Simulation summary

With r2SCAN meta-GGA, we obtain for V4CrAl (No. 10) a DOS at E_F of 0.79 per eV per atom.
With r2SCAN meta-GGA, we obtain for La3IrZn (Fmmm) a DOS at E_F of 0.82 per eV per atom.
Calculations on Co5NiGa6 (No. 65) with r2SCAN meta-GGA yield a DOS at E_F of 0.24 per eV per atom.
Calculations on Zr2CTe (R3m) with r2SCAN meta-GGA yield a DOS at E_F of 0.18 per eV per atom.
Calculations on CuAl (No. 11) with r2SCAN meta-GGA yield a DOS at E_F of 0.21 per eV per atom.
Calculations on Rh3PtZn4 (No. 166) with r2SCAN meta-GGA yield a DOS at E_F of 0.37 per eV per atom.
With r2SCAN meta-GGA, we obtain for ScMg2Co (P4mm) a DOS at E_F of 0.42 per eV per atom.
Calculations on Cu4HgF12 (No. 71) with r2SCAN meta-GGA yield a DOS at E_F of 0.092 per eV per atom.
With r2SCAN+rVV10, we obtain for Ti13Te24 (No. 2) a DOS at E_F of 0.51 per eV per atom.
Calculations on MgWRh6 (No. 123) with r2SCAN meta-GGA yield a DOS at E_F of 0.81 per eV per atom.
Calculations on Ca2MgIr4Sn3 (No. 115) with r2SCAN meta-GGA yield a DOS at E_F of 0.41 per eV per atom.
Calculations on Y2VGa6 (No. 164) with r2SCAN meta-GGA yield a DOS at E_F of 0.35 per eV per atom.
With r2SCAN meta-GGA, we obtain for TaFe4Co (No. 216) a DOS at E_F of 1.13 per eV per atom.
With r2SCAN+rVV10, we obtain for Na3NpSn2Se6 (No. 12) a DOS at E_F of 0.32 per eV per atom.
With r2SCAN meta-GGA, we obtain for PtAg15 (No. 187) a DOS at E_F of 0.28 per eV per atom.
With r2SCAN meta-GGA, we obtain for ZrRuIrGa (No. 216) a DOS at E_F of 0.034 per eV per atom.
With r2SCAN meta-GGA, we obtain for NiPdAuSn (F-43m) a DOS at E_F of 0.44 per eV per atom.
With r2SCAN+rVV10, we obtain for BiSn3Se6 (P21/m) a DOS at E_F of 0.23 per eV per atom.
Calculations on Ca2CoPt3Ge4 (P-4m2) with r2SCAN meta-GGA yield a DOS at E_F of 0.41 per eV per atom.
With r2SCAN meta-GGA, we obtain for ZrAuAl (No. 187) a DOS at E_F of 0.49 per eV per atom.
With r2SCAN meta-GGA, we obtain for Pd14AuZn (No. 38) a DOS at E_F of 1.08 per eV per atom.
With r2SCAN meta-GGA, we obtain for Ca3Y5 (No. 123) a DOS at E_F of 0.54 per eV per atom.
With r2SCAN meta-GGA, we obtain for Ti5CSb3 (P63/mcm) a DOS at E_F of 0.84 per eV per atom.
With r2SCAN meta-GGA, we obtain for HfZr5Pd6 (No. 12) a DOS at E_F of 0.69 per eV per atom.